Computed values

When IrPdSb4 (space group #14) is calculated with r²SCAN, the volume is 22.8 Å³ per atom.

When AgPS3 (space group #136) is calculated with r²SCAN+rVV10, the energy separation between the two highest valence bands is 0.00 eV.

When CaHf2N3 (space group #71) is calculated with r²SCAN, the ΔE_f is -1.66 eV/atom.

We ran r²SCAN on Hf6NbIr5 (space group #65) and found that its worst-axis ρ_0λ is 16.1 ×10⁻¹⁶ Ω m².

When cristobalite-type GeO2 (space group #92) is calculated with HSE06+BSE, the E_B of the lowest-lying direct exciton is 0.854 eV and the 589 nm refractive index with excitonic contributions included is 1.762. As measured, GeO2 (amorphous) has a refractive index of 1.607 (at 589 nm).

We ran r²SCAN+rVV10 on AgGeTe4 (space group P21/m) and found that its calculated energy gap is 0.00 eV.

When La2YAgS5 (space group Cmc21) is calculated with r²SCAN, the pressure derivative of the band gap is -37.0 meV/GPa, the calculated derivative of the band gap with respect to ln V is 2.80 eV, the calculated hydrostatic deformation potential of the lowest direct gap (dE/d ln V) is 2.67 eV and the bulk modulus −V(∂P/∂V) is 75.7 GPa.

We ran HSE06 on IrNiCu (space group #156) and found that its magnetic moment per atom is 0.48 μ_B/atom.

When MgNiPt2O6 (space group #65) is calculated with r²SCAN+U, the distance to the convex hull is 16 meV/atom, the density is 8.93 g/cm³ and the E_form (SOC) is -1.305 eV/atom.

When V5GeB2 (space group #140) is calculated with r²SCAN, the bulk modulus B_0 is 230 GPa.

When Ge4Si3C (space group #6) is calculated with GGA-PBEsol, the volume is 18.5 Å³ per atom.

When K3ZnF6 (space group #2) is calculated with GGA-PBEsol (remark: doubtful: a missing or small moment may come from starting with too little spin, or none), the average DOS within approximately ±0.2 eV of the Fermi level is 1.010 states/eV per atom.